At the hybrid DFT (HSE06) level, CHPO (P3m1, No. 156) shows a calculated energy gap of 4.31 eV. At the hybrid DFT (HSE06) level, Ca7Mg5O24Te4 (P2, No. 3) shows a calculated energy gap of 5.07 eV. At the PBEsol0 level, CaFCl (P4/nmm) shows a calculated energy gap of 7.80 eV. According to DFT (r2SCAN), Li2O6SbTa (R-3, No. 148) has a calculated energy gap of 3.78 eV. At the r²SCAN+rVV10 level, As3Cu2OU2 (P4/nmm, No. 129) shows a calculated energy gap of 0.00 eV. According to hybrid DFT (HSE06), Cs2S3TeZn3 (Cc, No. 9) has a calculated energy gap of 3.64 eV. According to DFT-PBEsol, L12 scandium trialuminide (Pm-3m, No. 221) ((111) plane strained biaxially by +2.4%, remaining dimensions unchanged) has a calculated energy gap of 0.00 eV. At the WC level, the (100) face of TaWGe4 (tantalum tungsten germanide) (Cmmm, No. 65) (thickness t = 7.1 Å) shows a calculated energy gap of 0.00 eV. According to hybrid DFT (HSE06), La2ZnNiO6 (R-3) has a calculated energy gap of 2.15 eV. At the DFT (r2SCAN) level, Mn3Ru3AlAs2 (manganese ruthenium aluminum arsenide) (P-62m, No. 189) shows a calculated energy gap of 0.00 eV. According to G0W0 with spin-orbit coupling, indium monosulfide (P6_3/mmc, No. 194) has a calculated energy gap of 2.04 eV. In the lab, InS (β, orthorhombic, Pnnm) shows a band gap of 2.07 eV (indirect). At the HSEsol level, iron diphosphide (Pnnm, No. 58) (fixed RuP2 cell) (remark: doubtful: the k-points may have missed a band edge, or a crossing of bands) shows a calculated energy gap of 1.56 eV. Experimentally, unstrained FeP2 (C18, Pnnm) has a band gap of 0.4 eV.